Calculated properties

Task: estimate the DFT-r2SCAN result for tetragonal CuZr₂.
Answer: root-mean-square displacement of Zr along one axis at 298 K 0.081 angstrom and root-mean-square displacement of Cu along one axis at 298 K 0.134 angstrom

Task: estimate the r²SCAN with HSE06 band edges result for a C atom occupying an O lattice site in BaGe₄O₉ (P321) (Wyckoff site 6g, x = 0.25, y = 0.51, z = 0.33, growth conditions minimizing the defect's E_form) (remark: further charges may be stable; The perfect crystal gains by a distortion that a defect or a carrier set off in another calculation, so it is probably unstable at 0 K, and these numbers are for the undistorted form).
Answer: defect formation energy E^f for a mid-gap Fermi level 3.84 eV

Q: What does DFT-r2SCAN give for Ag₂F₆PdSr (P2₁/c)?
A: The hole band mass in a direction inclined at 21° to [100] is 2.2 m_0, the hole effective mass along a direction 10° from [101] is 7.5 m_0 and the mh* (∥ b) is 19 m_0.

Task: estimate the r²SCAN+rVV10 result for rutile IrO₂(100)/rhombohedral Sb₂TeSe₂(0001) (remark: this method failed a lab check: work of separation).
Answer: work per unit area to separate the interface into two free surfaces 0.936 J/m^2

Q: What does DFT-r2SCAN give for Ca₂Ga₄Ir₃Pt (P4̄m2)?
A: The real part of the dielectric constant at a wavelength of 633 nm is -4.7 and the ε″(633 nm) is 22.

Task: estimate the optB86b-vdW result for CaSi₄U (I4̄m2) ((1,1) superlattice).
Answer: mean density of states in a window of roughly ±0.4 eV centred on EF 1.157 states/eV per atom, spin polarization P close to the Fermi level 36.40 % and maximum atom-resolved spin moment 1.734 μ_B

Q: What does r²SCAN+U give for Sr2MnHfO6 (I4/m) (at 300 K)?
A: The force from third-order IFCs as % of that from second-order IFCs at classical thermal displacements is 12, the Γ_4ph as a percentage of Γ_total for heat-carrying phonons is 15 and the percent of lattice heat conduction due to interband phonon tunneling is 12.

Task: estimate the DFT-r2SCAN result for Ir₄La₂NiSn₃ (P4̄m2).
Answer: maximum integrated spin magnetization within an atomic sphere 0.60 μ_B

Q: What does DFT-r2SCAN give for GaSnZr₂ (P2₁/m)?
A: The B0 is 113 GPa.

Q: What does DFT-r2SCAN give for La₂N₂Se (C2/c) (at a temperature of 300 K)?
A: The force from third-order IFCs as % of that from second-order IFCs at classical thermal displacements is 16, the Γ_4ph as a percentage of Γ_total for heat-carrying phonons is 9 and the percent of lattice heat conduction due to interband phonon tunneling is 5.

Task: estimate the DFT-PBEsol result for ordered CsNa₀.₅Li₀.₅Se (P4̄m2).
Answer: V/N 30.5 Å³ per atom

Task: estimate the r²SCAN+rVV10 result for HfHSeBr (R3m).
Answer: V/N 18.7 Å³ per atom

Task: estimate the DFT-r2SCAN result for In₆O₉PtSi₂ (Fm3̄m).
Answer: K/μ 2.38, longitudinal acoustic velocity 5.62 km s⁻¹, shear-wave speed cs 2.92 km s⁻¹, average sound velocity 3.26 km s⁻¹, TD 406 K and theoretical minimum κL 1.1 W/m-K

Task: estimate the r²SCAN, by a search for non-collinear orders result for NiAs-type FeSb.
Answer: M_tot (noncollinear) 0.00 μB per formula unit

Q: What does DFT-PBEsol give for AlBa₂Cu (R3m)?
A: The E_f is -0.09 eV/atom.

Task: estimate the DFT-HSE06 result for an Ir atom occupying an Al site in amorphous Al₂HfO₅ (mean value for the sites sampled) (remark: this method missed its lab check; a learned potential made the glass).
Answer: vertical charge transition level above the VBM, charge -1 to -2 5.21 eV, Ec − E_vert(-1→-2) 0.52 eV, vertical charge transition level above the VBM, charge -2 to -1 2.43 eV and Ec − E_vert(-2→-1) 3.30 eV